Calculated properties

| Crystal | Functional | Remark | Result |
|---|---|---|---|
| ZrNI/SnS vdW heterojunction | r2SCAN+rVV10 with HSE06 band edges | this method failed a lab check: barrier for holes | VBO (SnS relative to ZrNI) 0.342 eV |
| SnS2/InSe vdW heterojunction | r2SCAN+rVV10 with HSE06 band edges | this method failed a lab check: barrier for holes | VBO (InSe relative to SnS2) 0.906 eV |
| MoTeS on WSe2 | r2SCAN+rVV10 with HSE06 band edges | this method failed a lab check: barrier for holes | VBO (WSe2 relative to MoTeS) 0.946 eV |
| PtSeTe/MoTeS vdW heterojunction | r2SCAN+rVV10 with HSE06 band edges | unreliable, as it has next to no gap; this method failed a lab check: barrier for holes | VBO (MoTeS relative to PtSeTe) -1.20 eV |
| BiOBr/ZrSe3 vdW heterojunction | r2SCAN+rVV10 with HSE06 band edges | this method failed a lab check: barrier for holes | VBO (ZrSe3 relative to BiOBr) 2.15 eV |
| GaS/BiITe vdW heterojunction | r2SCAN+rVV10 with HSE06 band edges | this method failed a lab check: barrier for holes | VBO (BiITe relative to GaS) 1.04 eV |